Computed values

crystal; symmetry; theory; remark; net magnetic moment [μB per formula unit]
BaUF6; C2, no. 5; r2SCAN meta-GGA; the magnetic order is undecided; 2.0
SiSCl2; C2/m, no. 12; r²SCAN+D4; -; 0.00
SrLaSiO3N; Pnma, no. 62; r2SCAN meta-GGA; -; 0.00
KNpO2(CO3); P6_3/mmc, no. 194; r²SCAN+U; -; 0.00
Mn2VS3; P63/mcm; r²SCAN+rVV10; -; 0.00
perovskite potassium copper fluoride; I4/mcm, no. 140; DFT (PBE); in its own antiferromagnetic order; 0.00
As2SeS2; C2, no. 5; r²SCAN+rVV10; -; 0.00
CaNiH3BP2O10; C2/c, no. 15; r²SCAN+U; -; 0.00
SrTc2Si2; I4/mmm, no. 139; r2SCAN meta-GGA; -; 0.00
Cs4TlIBr4; C2/m, no. 12; DFT (PBE); -; 0.00
calcium metaborate (CaB2O4); Cc, no. 9; DFT (PBE); -; 0.00
Sc2GeSe5; P2_1/c, no. 14; r²SCAN+rVV10; -; 0.00
LiMgInPb3; C2, no. 5; r2SCAN meta-GGA; -; 0.00
Sr2NdRuO6; Fm-3m; SOGGA11; doubtful; 0.43
FeIr4; I4/m, no. 87; r2SCAN meta-GGA; -; 0.00
MnRh2Ir; P4/mmm; r2SCAN meta-GGA; -; 0.00
K4SrU3O12; Im-3m, no. 229; r²SCAN+rVV10; -; 0.00
NaPb2MnF11; C2/m; r²SCAN+U; -; 0.00
K2MnH6; Fm-3m; mTASK; other calculations of this phase find no net moment; 3.00
K2NiF4-type cesium tetrachlorocadmate; -; DFT (PBE); -; 0.00
Fe2RuCo3Ni6; Cm, no. 8; WC; another spin order may be lower; 11.52
layered Li2MnO3; C2/m, no. 12; vdW-DF; -; 0.00
BaCdThTe4; Ama2, no. 40; r²SCAN+rVV10; -; 0.00
Si2OF6; R-3, no. 148; r2SCAN meta-GGA; -; 0.00
SrCaNCl; Imma; r²SCAN+rVV10; -; 0.00
titanium phosphide (TiP); P6_3/mmc, no. 194; r2SCAN meta-GGA; -; 0.41
Fe2SeTe; P-6m2, no. 187; PW91; another spin order may be lower; 4.20
VFeNiZn3; I4/mmm, no. 139; r2SCAN meta-GGA; "doubtful; another spin order may be lower"; 2.82
ScTcB2; Amm2, no. 38; r2SCAN meta-GGA; -; 0.00
LiSr3Zr4(AsO4)8; P1, no. 1; r²SCANh; the magnetic order is undecided; 1.00
Sc2MoS; R-3m, no. 166; DFT-LDA; -; 0.00
Gd3FeO6; Cmc2_1, no. 36; r²SCAN+U; the magnetic order is undecided; 2.0